{"compound": "Sn4Ge10SiC", "space_group": "No. 1", "method": "GFN1-xTB (tight binding)", "unit-cell volume (Z = 1) [Å³]": 379.4}
{"compound": "InCa4", "space_group": "No. 87", "method": "TM", "unit cell volume [Å³]": 356.4, "number of atoms in the cell": 10, "volume per atom [Å³]": 35.64}
{"compound": "GaAg2BO4", "space_group": "No. 2", "method": "r2SCAN meta-GGA", "volume of the unit cell (64 atoms) [Å³]": 789.8}
{"compound": "In2Al2P3As", "space_group": "Fmm2", "method": "WC", "unit cell volume [Å³]": 747.4, "number of atoms in the cell": 32, "volume per atom [Å³]": 23.36}
{"compound": "FeRh3Al4", "space_group": "P4/mmm", "method": "r2SCAN meta-GGA", "volume of the conventional unit cell [Å³]": 103.5, "number of atoms in the cell": 8}
{"compound": "ZnAgYP2", "space_group": "No. 156", "method": "BEEF-vdW", "unit cell volume [Å³]": 99.10, "number of atoms in the cell": 5}
{"compound": "Zn2PbHgS3Se", "space_group": "No. 8", "method": "HSE06 hybrid DFT", "unit-cell volume (16 atoms) [Å³]": 425.1}
{"compound": "CdTe", "space_group": "No. 59", "method": "DFT (PBEsol)", "cell volume [Å³]": 448.6, "number of atoms in the cell": 12}
{"compound": "CuZn4As3", "space_group": "P-6m2", "method": "DFT (PBE)", "unit cell volume [Å³]": 145.1, "number of atoms in the cell": 8}
{"compound": "Zn5CdSTe5", "space_group": "No. 8", "method": "DFT (PBEsol)", "unit cell volume [Å³]": 654.5, "number of formula units Z": 2}
{"compound": "Pt2TaSSe5", "space_group": "No. 156", "method": "r²SCAN+D3(BJ)", "unit-cell volume (9 atoms) [Å³]": 193.0, "volume per atom [Å³]": 21.44}
{"compound": "BaNaTeF", "space_group": "No. 129", "method": "optB88-vdW", "volume of the conventional unit cell [Å³]": 221.9, "number of formula units Z": 2}
{"compound": "RuCr3V2Mn2", "space_group": "No. 47", "method": "r2SCAN meta-GGA", "remark": "doubtful", "unit cell volume [Å³]": 106.4, "number of atoms in the cell": 8}
{"compound": "InPd5Mg2Si2", "space_group": "No. 127", "method": "r2SCAN meta-GGA", "volume of the unit cell (Z = 2) [Å³]": 325.0, "volume per atom [Å³]": 16.25}
{"compound": "ZnSiAsP", "space_group": "No. 9", "method": "r2SCAN meta-GGA", "unit cell volume [Å³]": 322.1, "number of atoms in the cell": 16}
{"compound": "Ga3Ti12Sb", "space_group": "No. 47", "method": "r2SCAN meta-GGA", "volume of the unit cell [Å³]": 267.0, "number of atoms in the cell": 16}
{"compound": "Ta3CN2", "space_group": "P63/mmc", "method": "MACE-MPA-0 (machine-learned potential)", "cell volume [Å³]": 131.6, "number of atoms in the cell": 12}
{"compound": "YSeO3F", "space_group": "No. 11", "method": "r²SCAN+D3(BJ)-ATM", "conventional cell volume [Å³]": 198.7, "number of formula units Z": 2}
{"compound": "AlMnCu2 Heusler alloy", "method": "DFT (PBEsol)", "unit-cell volume [Å³]": 199.4, "number of formula units Z": 4, "volume per atom [Å³]": 12.46}
{"compound": "Mo2TiHf3N6", "space_group": "No. 189", "method": "DFT-LDA", "volume of the unit cell [Å³]": 121.9, "number of formula units Z": 1}
{"compound": "CuAu-ordered AlInAs2", "space_group": "No. 115", "method": "r2SCAN meta-GGA", "cell volume V [Å³]": 101.9, "number of atoms in the cell": 4}
{"compound": "Au2VZr3", "space_group": "No. 8", "method": "HSE06 hybrid DFT", "unit-cell volume [Å³]": 232.9, "number of atoms in the cell": 12}
{"compound": "GaBP2", "space_group": "No. 156", "method": "DFT (PBEsol)", "volume of the conventional unit cell [Å³]": 62.25, "number of atoms in the cell": 4, "volume per atom [Å³]": 15.56}
{"compound": "Pt4GeSi3", "space_group": "Pm", "method": "DFT (PBEsol)", "unit cell volume [Å³]": 121.4, "number of atoms in the cell": 8}